First-principles data

LiLa2O2(AsO4) [C2, No. 5] was studied in r2SCAN, where its net magnetic moment per formula unit equals 0.00 μB. WMo2O7 [Pc, No. 7] was studied in r2SCAN+rVV10 (remark: the magnetic order is undecided), where its net magnetic moment per formula unit equals 0.13 μB. Within PBE, YGa [Cmcm, No. 63] is found to have a net magnetic moment per formula unit of 0.00 μB. Within PBEsol, MoNiP2 [P63/mmc, No. 194] is found to have a net magnetic moment per formula unit of 0.00 μB. CoCu4In3 [P3m1, No. 156] was studied in LDA (remark: another spin order may be lower), where its net magnetic moment per formula unit equals 1.70 μB. Within r2SCAN, Ti3Mo2Co [P4/mmm] is found to have a net magnetic moment per formula unit of 0.24 μB. Within r2SCAN, ZnBeWMoN4 [Pm, No. 6] is found to have a net magnetic moment per formula unit of 0.00 μB. Within r2SCAN, YCoNi4 [P6/mmm, No. 191] is found to have a net magnetic moment per formula unit of 3.25 μB. NbMnFe [Imma, No. 74] was studied in r2SCAN, where its net magnetic moment per formula unit equals 0.00 μB. FePt2Ag [P4/mmm, No. 123] was studied in r2SCAN+rVV10 (remark: other calculations of this phase find no net moment), where its net magnetic moment per formula unit equals 4.03 μB. TiNb3Co8 [P-4m2] was studied in LAK (remark: another spin order may be lower), where its net magnetic moment per formula unit equals 14.67 μB. Within WC, HfVS4 [P21/m, No. 11] (remark: another spin order may be lower) is found to have a net magnetic moment per formula unit of 1.00 μB.